First-principles data

Q: What does PBEsol+DMFT give for tetragonal NiAuSn4 [P4/mmm, no. 123]?
A: The electronic heat capacity coefficient γ is 6.162 mJ/(mol K²).

Task: estimate the PBEsol+DMFT result for tetragonal NiZnAs [P4/nmm, no. 129].
Answer: electronic heat capacity coefficient γ 3.432 mJ/(mol K²)

Q: What does DFT-r2SCAN give for tetragonal CrMnAl4 [P4/mmm, no. 123]?
A: The energy above hull is 65 meV/atom, the cohesive energy is 3.69 eV/atom, the states at Fermi level is 0.31 per eV per atom, the unenhanced Sommerfeld coefficient is 4.38 mJ/(mol K²) and the density is 4.22 g/cm³.

Q: What does DFT-r2SCAN give for orthorhombic ordered Zr0.5Ti0.5Si [Pmc21, no. 26]?
A: The energy above hull is 43 meV/atom, the cohesive energy is 5.77 eV/atom, the states at Fermi level is 0.25 per eV per atom, the unenhanced Sommerfeld coefficient is 1.16 mJ/(mol K²) and the density is 4.97 g/cm³.

Task: estimate the DFT-r2SCAN result for monoclinic Pd8AgSe2 [Cm, no. 8].
Answer: energy above hull 51 meV/atom, cohesive energy 3.82 eV/atom, states at Fermi level 0.53 per eV per atom, unenhanced Sommerfeld coefficient 13.6 mJ/(mol K²) and density 10.48 g/cm³

Task: estimate the DFT-r2SCAN result for scheelite-type BaWO4.
Answer: vibrational entropy (50 K) 20.4 J/(mol K), vibrational entropy (100 K) 55.2 J/(mol K), vibrational entropy (200 K) 113.4 J/(mol K), vibrational entropy (298 K) 156.0 J/(mol K), vibrational entropy (600 K) 245.4 J/(mol K) and vibrational entropy (1000 K) 317.4 J/(mol K)
Experiment gives BaWO4 (I41/a) a standard entropy of 152 J/(mol K) (tetragonal).

Task: estimate the DFT-r2SCAN result for YAlGeO5 [Pbam].
Answer: vibrational entropy (50 K) 3.2 J/(mol K), vibrational entropy (100 K) 20.0 J/(mol K), vibrational entropy (200 K) 68.8 J/(mol K), vibrational entropy (298 K) 117.6 J/(mol K), vibrational entropy (600 K) 232.0 J/(mol K) and vibrational entropy (1000 K) 327.2 J/(mol K)

Q: What does DFT-r2SCAN give for Ca2AgAu3Sn4 [P-4m2]?
A: The energy above hull is 53 meV/atom, the cohesive energy is 3.49 eV/atom, the states at Fermi level is 0.35 per eV per atom, the unenhanced Sommerfeld coefficient is 8.3 mJ/(mol K²), the density is 8.61 g/cm³ and the formation energy with spin-orbit coupling is -0.468 eV/atom.

Task: estimate the DFT-r2SCAN result for rhombohedral YNi2Ge [R-3m, no. 166].
Answer: energy above hull 86 meV/atom, cohesive energy 4.90 eV/atom, states at Fermi level 0.58 per eV per atom, unenhanced Sommerfeld coefficient 5.48 mJ/(mol K²) and density 7.02 g/cm³

Task: estimate the PBEsol+DMFT result for orthorhombic SrCoIrGe2 [F222, no. 22].
Answer: electronic heat capacity coefficient γ 4.715 mJ/(mol K²)

Q: What does DFT-r2SCAN give for monoclinic PuTa4S8 [C2/m, no. 12]?
A: The energy above hull is 58 meV/atom, the cohesive energy is 5.88 eV/atom, the states at Fermi level is 0.21 per eV per atom, the unenhanced Sommerfeld coefficient is 6.6 mJ/(mol K²), the density is 7.35 g/cm³ and the formation energy with spin-orbit coupling is -1.347 eV/atom.

Task: estimate the r2SCAN+rVV10 result for rhombohedral Cs3PbCe3Te8 [R-3m, no. 166].
Answer: energy above hull 80 meV/atom, cohesive energy 3.90 eV/atom, states at Fermi level 0.77 per eV per atom, unenhanced Sommerfeld coefficient 27.3 mJ/(mol K²) and density 5.28 g/cm³

Q: What does DFT-r2SCAN give for SnWO4 [P213]?
A: The isochoric heat capacity (50 K) is 37.8 J/(mol K), the isochoric heat capacity (100 K) is 69.6 J/(mol K), the isochoric heat capacity (200 K) is 100.8 J/(mol K), the isochoric heat capacity (298 K) is 116.4 J/(mol K), the isochoric heat capacity (600 K) is 137.4 J/(mol K) and the isochoric heat capacity (1000 K) is 144.6 J/(mol K).

Task: estimate the r2SCAN+rVV10 result for 6R-PbI2.
Answer: vibrational entropy (50 K) 48.9 J/(mol K), vibrational entropy (100 K) 92.7 J/(mol K), vibrational entropy (200 K) 142.5 J/(mol K), vibrational entropy (298 K) 171.9 J/(mol K), vibrational entropy (600 K) 223.8 J/(mol K) and vibrational entropy (1000 K) 262.2 J/(mol K)
Experimentally, PbI2 (P-3m1) has a standard entropy of 42.3 cal/(mol K) (single crystal, 298 K).

Q: What does r2SCAN+rVV10 give for Ta0.59Hf0.41O2.29 glass (remark: a learned potential made the glass)?
A: The vibrational entropy at 300 K is 2.47 k_B per atom and the zero-point energy is 70.3 meV/atom.

Task: estimate the DFT-r2SCAN result for trigonal MnPd3Cu2 [P-3m1, no. 164].
Answer: energy above hull 1 meV/atom, cohesive energy 4.18 eV/atom, states at Fermi level 0.24 per eV per atom, unenhanced Sommerfeld coefficient 3.36 mJ/(mol K²) and density 10.08 g/cm³